Computed values

We ran HSE06 on substitutional Mg on the Ga site adjacent to H at an interstitial site in zinc-blende gallium phosphide (F-43m, cubic) and found that its complex binding energy for Mg_Ga^- + H_i^+ → (Mg_Ga-H_i)^0 (energy cost of separating the pair) is 0.78 eV and its complex binding energy for Mg_Ga^- + H_i^- → (Mg_Ga-H_i)^2- (energy cost of separating the pair) is -0.20 eV.
When a N-on-Al antisite defect in ordered In0.25Al0.75N (Cm, monoclinic) (2a site (0.5, 0, 0.5), in equilibrium with the host's decomposition products) is calculated with r2SCAN with HSE06 band edges (remark: further charges may be stable), the formation energy with the Fermi level at midgap is 6.38 eV.
When Ba2IrAgC (P4/mmm, tetragonal) is calculated with r²SCAN, the imaginary part of the dielectric constant due to interband transitions at 3 eV is 5.8 and the imaginary part of the dielectric constant due to interband transitions at 5 eV is 3.6.
When TaNbMo (I4mm) is calculated with r²SCAN, the stiffness matrix element C11 is 358 GPa, the stiffness matrix element C12 is 138 GPa, the stiffness matrix element C13 is 149 GPa, the stiffness matrix element C33 is 326 GPa, the stiffness matrix element C44 is 34.8 GPa and the stiffness matrix element C66 is 38.2 GPa.
We ran r²SCAN on VPtPdCu (F-43m, cubic) and found that its near-Fermi-level density of states (DOS, window half-width ≈ 0.2 eV) is 1.010 states/eV per atom and its mean Fermi speed is 2.259 10⁵ m/s.
When Sb2O2(Se2O5)(SeO3)2 (Pc, monoclinic) is calculated with r²SCAN, the energy separation ΔE to the next valence band is 0.22 eV.
When ordered In0.5AlGa0.5NSb (Pm, monoclinic) is calculated with HSE06, the bulk elastic modulus is 87 GPa.
We ran r2SCAN+U+rVV10 on CsWBr6 (cesium hexabromotungstate(V)) (R3m, rhombohedral) and found that its spontaneous magnetization is 0.040 T.
When TmNiO3 (thulium nickelate) (Pnma, orthorhombic) is calculated with r2SCAN+U, the number of electrons in occupied 5d states per Tm atom is 1.2, the normalized first moment of the occupied Tm 5d projected density of states about EF is -3.72 eV, the number of electrons in occupied 3d states per Ni atom is 8.1, the normalized first moment of the occupied Ni 3d projected density of states about EF is -3.78 eV, the number of electrons in occupied 2p states per O atom is 5.0 and the normalized first moment of the occupied O 2p projected density of states about EF is -3.12 eV.
We ran r2SCAN+rVV10 on AuSb3S (P21/m) and found that its D(EF) with spin-orbit interaction is 0.17 per eV per atom.
We ran r²SCAN on Sc3InO (Imma, orthorhombic) and found that its stiffness matrix element C44 is 67.8 GPa, its stiffness matrix element C55 is 58.6 GPa and its stiffness matrix element C66 is 79.0 GPa.
We ran r2SCAN+rVV10 on ordered Ba2Ge0.5Si0.5S4 (Pmc2_1, orthorhombic) and found that its electron band mass is 0.80 m_0.
When Ba2Pd6GeBi (C2/m) is calculated with r²SCAN, the average Ba Bader charge is 1.35 e, the average Pd Bader charge is -0.47 e, the average Ge Bader charge is 0.23 e and the average Bi Bader charge is -0.12 e.
When Sc2As (P4/nmm, tetragonal) is calculated with r²SCAN (remark: metallic, and in good metals electrons carry most of the heat), the electronic thermal conductivity LσT at 300 K (Wiedemann–Franz) is 17 W m-1 K-1, the B/G is 1.43, the speed of longitudinal sound waves is 6.13 km/s, the transverse speed of sound is 3.69 km/s, the average elastic wave velocity vm is 4.08 km/s, the θD is 448 K and the κ_min is 1.0 W m-1 K-1.
When Rh2Cu7 (P-31m) is calculated with HSE06, the volume is 12.4 Å³/atom.
We ran MACE-MPA-0 (machine-learned potential) on Zn substituting for Ge (site 1 of 2) in Ge3N4 (P31c) (1 in 12) and found that its substitution energy E_sub is 2.64 eV.
When SrFeN2 (P2_1/c, monoclinic) is calculated with LDA (remark: doubtful: it includes the strain energy of another functional's geometry), the formation enthalpy is -1.08 eV/atom.
We ran r²SCAN on TbHo2TmN4 (P2/m, monoclinic) (remark: 4f levels left out) and found that its computed energy gap is 0.40 eV.
When conduction electrons in NaHF2 (sodium hydrogen difluoride) (R-3m, rhombohedral) is calculated with r2SCAN+SOC, the Seebeck coefficient at 300 K and a carrier concentration of 1e+18 cm⁻³ is -433 μV/K, the Seebeck coefficient at 300 K and a carrier concentration of 1e+19 cm⁻³ is -240 μV/K and the Seebeck coefficient at 300 K and a carrier concentration of 1e+20 cm⁻³ is -84 μV/K.
When AgCuAl2S4 (I-42m, tetragonal) is calculated with r²SCAN, the G-modulus is 28 GPa and the elastic modulus is 76 GPa.
When a film of CdBr2(0001) [4H polytype] on CaF2(111) is calculated with r2SCAN+rVV10, the work of interfacial separation is 0.262 J/m², the minimum interfacial distance is 3.40 angstrom and the interfacial dipole shift is -0.296 eV.
We ran r²SCAN on LaRh2Ga2 (I4/mmm, tetragonal) and found that its shortest Rh–Ga distance is 2.46 angstrom and its shortest La–Rh distance is 3.32 angstrom.
When the junction between BaTiO3 and SrHfO3 on a (001) BaTiO3 substrate is calculated with a dielectric-dependent hybrid+SOC (remark: this method failed a lab check: barrier for electrons), the Ec(SrHfO3) - Ec(BaTiO3) is 2.347 eV.
We ran r2SCAN+U on KAgFeF6 (I-4) and found that its computed energy gap is 0.93 eV.
When YCo4Si (P-6m2, hexagonal) is calculated with r²SCAN, the local magnetic moment on Y is -0.24 μ_B.
When MgZn6Ga12 (R-3, rhombohedral) is calculated with r²SCAN, the hyperbolic bandwidth is 0.00 eV and the average imaginary part of the interband relative permittivity (800–2500 nm) is 109.
We ran r²SCAN on BaCa2Y6O12 (P-6) and found that its dimensionless Fröhlich coupling strength for electrons is 3.22, its electron-polaron binding energy Eb is 208 meV, its polaron-renormalized electron effective mass is 2.1 m_0 and its mean longitudinal optical phonon energy is 62 meV.
When BaSi6N8 (Imm2) is calculated with r²SCAN, the (∂Eg/∂T)_V at 300 K is -0.55 meV/K, the electron-phonon zero-point renormalization of the band gap (fixed lattice) is -482 meV and the constant-volume vibrational band-gap renormalisation at 300 K is -571 meV.
When TlNa2AgO2 (I4/mmm, tetragonal) is calculated with LDA, the elastic tensor component C33 is 104.7 GPa, the elastic tensor component C44 is 13.26 GPa, the ν (Hill average) is 0.328, the longitudinal wave velocity of the polycrystalline aggregate is 3.597 km/s, the polycrystalline shear wave velocity is 1.819 km/s and the Debye temperature ΘD from the average sound velocity is 242.2 K.
When MnRhAu (P4/nmm) is calculated with r²SCAN, the net magnetic moment μ is 1.35 μB per atom.
When CuGePS (R3m, rhombohedral) is calculated with HSE06 (remark: without LO-TO splitting), the ω_max(Γ) is 426 cm-1.
When Mg5AgAu2 (Pbam, orthorhombic) is calculated with r²SCAN, the free-carrier plasma energy without interband screening is 6.66 eV, the smallest principal value of unscreened ħω_p is 6.22 eV, the lowest plasmon energy ħω_pl is 9.04 eV, the −ε1/ε2 at 633 nm is 2.1, the fraction of incident sunlight absorbed by an opaque specimen is 16 % and the luminous transmittance of a 10 nm thick film is 30 %.